Computed values

r2SCAN gives Na6Au2O (Fm-3m) a DOS at the Fermi level of 0.24 per eV per atom.
r2SCAN gives Y2PtAu (P21/m) (remark: metallic, and in good metals electrons carry most of the heat) a B/G ratio of 3.39, a longitudinal speed of sound of 3.68 km s⁻¹, a transverse wave speed cT of 1.69 km s⁻¹, a Debye sound velocity vD of 1.91 km s⁻¹, a θ_Debye of 200 K and a minimum lattice thermal conductivity κ_min of 0.49 W/m-K.
LDA gives In2Mg (I4/mmm) (+3% [110] uniaxial strain) a density of states N(E) averaged over approximately EF ± 0.2 eV of 0.422 states/eV per atom, a mean magnitude of the group velocity on the Fermi surface of 11.38 10⁵ m/s, a strain-induced change in total energy of 0.411 meV per atom and a uniaxial stress (tension positive) of 0.659 GPa.
r2SCAN predicts that Fe5O8Zn (F-43m) has a formation energy of -1.64 eV/atom.
r²SCAN shifted to the HSE06 gap gives Ca2FO12P3Sr3 (P1) a photon energy hν at the 1 per micron onset of direct absorption of 8.14 eV, a calculated absorption edge offset above Eg of 0.88 eV, a photon energy hν at the 10 per micron onset of direct absorption of 8.52 eV, an α at 589 nm (direct transitions only) of 0.00 per μm and a limiting efficiency of a 0.5-micrometre-thick solar cell based on the direct absorption spectrum of 0.0 %.
r2SCAN gives Al2Ba3Si3 (Cmcm) a CIE 1976 lightness of 74, a color coordinate a* of 1, a b* value of -2 and a chroma (C*ab) of 2.
r²SCAN+rVV10 predicts that I4K10O3 (I4/mmm) has a K–O nearest-neighbor distance of 2.54 Å and a K–I nearest-neighbor distance of 3.55 Å.
r2SCAN predicts that a Mg8N6Zn(10-10) slab (P63/mcm) (Mg3N2 termination above Mg2ZnN2, from the bulk band edges) has a surface IP of 4.27 eV.
evGW0@r²SCAN predicts that B6CNa (Amm2) has a calculated Eg of 2.86 eV.
r2SCAN gives Ti3Rh (Immm) (remark: metallic, and in good metals electrons carry most of the heat) a B/G ratio of 2.20, a longitudinal speed of sound of 6.11 km s⁻¹, a transverse wave speed cT of 3.25 km s⁻¹, a Debye sound velocity vD of 3.64 km s⁻¹, a θ_Debye of 433 K and a minimum lattice thermal conductivity κ_min of 1.1 W/m-K.
r2SCAN gives Ge2MgO6Sr (C2/c) an elastic tensor component C11 of 184 GPa, an elastic tensor component C12 of 74.9 GPa, an elastic tensor component C13 of 68.3 GPa, an elastic tensor component C22 of 164 GPa, an elastic tensor component C23 of 65.3 GPa and an elastic tensor component C33 of 197 GPa.
r2SCAN gives La2Rh3Si4Zn (P-4m2) an elastic tensor component C11 of 199 GPa, an elastic tensor component C12 of 92.3 GPa, an elastic tensor component C13 of 111 GPa, an elastic tensor component C33 of 191 GPa, an elastic tensor component C44 of 63.3 GPa and an elastic tensor component C66 of 20.8 GPa.
r2SCAN predicts that IrPd3 (Pm-3m) has a unit cell dimension a of 3.884 Å, a density of 14.50 g cm⁻³ and an average nearest-neighbor distance of 2.746 Å.
r²SCAN+rVV10 predicts that P63/mmc Ti(0001) covered by R-3m PtCoO2(0001), lattice match 3 has a work per unit area to separate the interface into two free surfaces of 8.34 J m⁻², a closest atomic contact across the interface of 2.59 Å and a contact potential difference of 0.225 eV.
r²SCAN with HSE06's shift gives non-crystalline Te0.54As0.24In0.16Ge0.06 (remark: a learned potential made the glass; this method failed a lab check: Tauc gap, between like materials) a calculated Tauc bandgap Eg of 0.831 eV.
r2SCAN predicts that the TaV2/AlGaN2(10-10) interface has an interfacial energy of 0.59 J m⁻².